r2SCAN with HSE06 band edges predicts that largely disordered Sr3Mo in contact with a-ZrO2, interfacial oxygen 2 nm⁻² (remark: a learned potential made the glass; doubtful) has a hole injection barrier of 4.36 eV.
r2SCAN with HSE06 band edges gives ScW on amorphous ZrO2 (remark: a learned potential made the glass; doubtful) a hole injection barrier of 4.28 eV.
r2SCAN with hybrid band edges predicts that a-Ta0.8Ga0.2O2.3 in contact with 4H-SiC (remark: a learned potential made the glass) has a hole tunneling barrier of 2.208 eV.
r2SCAN with HSE06 band edges gives Mg3Ru in contact with a-ZrO2 (remark: a learned potential made the glass; doubtful) a hole injection barrier of 4.38 eV.
r2SCAN with HSE06 band edges gives largely disordered PbTi in contact with a-Al2O3 (remark: a learned potential made the glass; doubtful) a hole injection barrier of 4.778 eV.
r2SCAN with HSE06 band edges predicts that crystalline TaC in contact with a-ZrO2, interfacial oxygen 7 nm⁻² (remark: a learned potential made the glass; doubtful) has a hole injection barrier of 4.127 eV.
r2SCAN with HSE06 band edges gives crystalline Mo3ZrC4 in contact with a-Al2O3 (remark: a learned potential made the glass; doubtful) a hole injection barrier of 4.481 eV.
r2SCAN+rVV10 with HSE06 band edges gives hexagonal close-packed Os(0001) on rhombohedral Bi2Se3(0001) (remark: this method failed a lab check: a barrier's change between two metals on one substrate) a hole injection barrier of 1.13 eV.
r2SCAN+rVV10 with HSE06 band edges predicts that monolayer BiOBr on NiSi2(110) (remark: this method failed a lab check: a barrier's change between two contacts, against spectra) has a hole injection barrier of 3.269 eV.
r2SCAN with HSE06 band edges predicts that BaRu in contact with a-Al2O3 (remark: a learned potential made the glass; doubtful) has a hole injection barrier of 5.05 eV.
r2SCAN with HSE06 band edges predicts that Ti3Hf in contact with a-Al2O3 (remark: a learned potential made the glass; doubtful) has a hole injection barrier of 4.68 eV.
r2SCAN with hybrid band edges predicts that a-Ti0.5Zr0.5O1.45N0.36 in contact with GaN (remark: a learned potential made the glass) has a hole tunneling barrier of -0.105 eV.
r2SCAN with HSE06 band edges predicts that Ba3Ni in contact with a-HfO2 (remark: a learned potential made the glass; doubtful) has a hole injection barrier of 4.62 eV.
r2SCAN with HSE06 band edges gives CdRh on amorphous SiO2 (remark: a learned potential made the glass; doubtful) a hole injection barrier of 5.35 eV.
r2SCAN with HSE06 band edges gives CrIr in contact with a-Al2O3 (remark: a learned potential made the glass; doubtful) a hole injection barrier of 3.879 eV.